First-principles data

We ran r²SCAN on Na$_2$UO$_3$(TeO$_3$) (R3, rhombohedral) and found that its formation energy per atom is -2.21 eV/atom.